Simulation summary

Fm-3m K2SiF6(110) on P-43m Cu3VS4(110) / r²SCAN+rVV10 with HSE06 band edges / ΔE<sub>v</sub> (K<sub>2</sub>SiF<sub>6</sub> relative to Cu<sub>3</sub>VS<sub>4</sub>) -5.50 eV / ΔE<sub>c</sub> (K<sub>2</sub>SiF<sub>6</sub> relative to Cu<sub>3</sub>VS<sub>4</sub>) 2.70 eV
Ia-3 Mg3P2(110) on P42/mnm MnF2(100) / r²SCAN+rVV10 with HSE06 band edges / ΔE<sub>v</sub> (Mg<sub>3</sub>P<sub>2</sub> relative to MnF<sub>2</sub>) 1.90 eV / ΔE<sub>c</sub> (Mg<sub>3</sub>P<sub>2</sub> relative to MnF<sub>2</sub>) -0.69 eV
tetragonal WO<sub>3</sub>(001) on hexagonal GaN(11-20) / r²SCAN+rVV10 with HSE06 band edges / ΔE<sub>v</sub> (WO<sub>3</sub> relative to GaN) -1.75 eV / ΔE<sub>c</sub> (WO<sub>3</sub> relative to GaN) -3.28 eV
cubic ErNiSb(110) on cubic GaAs(110) / r²SCAN+rVV10 with HSE06 band edges (remark: 4f levels left out) / ΔE<sub>v</sub> (ErNiSb relative to GaAs) 0.277 eV / ΔE<sub>c</sub> (ErNiSb relative to GaAs) -0.632 eV
cubic InSb(110) on tetragonal InGaSb<sub>2</sub>(112) [zincblende (110)], lattice match 2 / r²SCAN+rVV10 with dielectric-dependent hybrid r²SCAN band edges (remark: not checked against measurements) / ΔE<sub>v</sub> (InSb relative to InGaSb<sub>2</sub>) -0.08 eV / ΔE<sub>c</sub> (InSb relative to InGaSb<sub>2</sub>) -0.06 eV
P-3m1 BaMg2P2(10-11) on I4/mmm Ca4As2O(101) / r²SCAN+rVV10 with HSE06 band edges / ΔE<sub>v</sub> (BaMg<sub>2</sub>P<sub>2</sub> relative to Ca<sub>4</sub>As<sub>2</sub>O) -0.666 eV / ΔE<sub>c</sub> (BaMg<sub>2</sub>P<sub>2</sub> relative to Ca<sub>4</sub>As<sub>2</sub>O) -0.769 eV
Pbcm PbO(100) on R-3m CdCN2(01-12) / r²SCAN+rVV10 with HSE06 band edges / ΔE<sub>v</sub> (PbO relative to CdCN<sub>2</sub>) 0.06 eV / ΔE<sub>c</sub> (PbO relative to CdCN<sub>2</sub>) -0.64 eV
tetragonal CuBSe<sub>2</sub>(101) on cubic SrTiO<sub>3</sub>(100) / r²SCAN+rVV10 with HSE06 band edges / ΔE<sub>v</sub> (CuBSe<sub>2</sub> relative to SrTiO<sub>3</sub>) 2.37 eV / ΔE<sub>c</sub> (CuBSe<sub>2</sub> relative to SrTiO<sub>3</sub>) 1.38 eV
tetragonal HgI<sub>2</sub>(001) on hexagonal WSe<sub>2</sub>(0001) / r²SCAN+rVV10 with HSE06 band edges / ΔE<sub>v</sub> (HgI<sub>2</sub> relative to WSe<sub>2</sub>) -1.10 eV / ΔE<sub>c</sub> (HgI<sub>2</sub> relative to WSe<sub>2</sub>) -0.749 eV
cubic Ge(110) on tetragonal InGaP<sub>2</sub>(100) [zincblende (110)], lattice match 3 / r²SCAN+rVV10 with HSE06 band edges (remark: this method missed its lab check) / ΔE<sub>v</sub> (Ge relative to InGaP<sub>2</sub>) 0.96 eV / ΔE<sub>c</sub> (Ge relative to InGaP<sub>2</sub>) -0.15 eV
NaBr(110) (Fm-3m)/K₂PtCl₄(201) (P4/mmm) interface / r²SCAN+rVV10 with HSE06 band edges / ΔE<sub>v</sub> (NaBr relative to K<sub>2</sub>PtCl<sub>4</sub>) -0.852 eV / ΔE<sub>c</sub> (NaBr relative to K<sub>2</sub>PtCl<sub>4</sub>) 1.41 eV
rhombohedral CuRhO<sub>2</sub>(10-14) on trigonal TiS<sub>2</sub>(0001) / r²SCAN+rVV10 with HSE06 band edges / ΔE<sub>v</sub> (CuRhO<sub>2</sub> relative to TiS<sub>2</sub>) -0.82 eV / ΔE<sub>c</sub> (CuRhO<sub>2</sub> relative to TiS<sub>2</sub>) 0.86 eV